Zr3MgC2 in P63/mmc; r²SCAN; volume of the conventional unit cell: 206.3 Å³; number of formula units Z: 2
Ni3TeO6 in R3; revTPSS; volume of the conventional unit cell (hexagonal axes, 30 atoms): 311.7 Å³; volume per atom: 10.39 Å³
SnSrS2 in P4/mmm; PET-OMAD-S (machine-learned potential); volume of the conventional unit cell (4 atoms): 100.8 Å³
BiSn2Sr5 in I4/mcm; r²SCAN; volume of the conventional unit cell: 1207 Å³; number of atoms in the cell: 32
Hf8SbAs3 in Amm2; r²SCAN; volume of the conventional unit cell: 472.5 Å³; number of formula units Z: 2
La6PdAg5 in Cmmm; r²SCAN; volume of the conventional unit cell (24 atoms): 653.8 Å³
Au3Pt in C2/m; MACE-MPA-0 (machine-learned potential); volume of the conventional unit cell: 138.7 Å³; number of formula units Z: 2
Ca2CdTeO6 in Fm-3m; mBEEF; volume of the conventional unit cell: 544.1 Å³; number of formula units Z: 4; volume per atom: 13.60 Å³
hcp Li in P63/mmc; SevenNet-l3i5 (machine-learned potential); volume of the conventional unit cell (2 atoms): 40.18 Å³; volume per atom: 20.09 Å³
CoIrRuW in Pmmm; LAK; volume of the conventional unit cell (4 atoms): 54.83 Å³; volume per atom: 13.71 Å³
RuCo5Cu2 in Immm; MACE-MPA-0 (machine-learned potential); volume of the conventional unit cell: 186.2 Å³; number of formula units Z: 2; volume per atom: 11.64 Å³
RhPdO4 in P2/m; PBEsol; volume of the conventional unit cell: 123.1 Å³; number of atoms in the cell: 12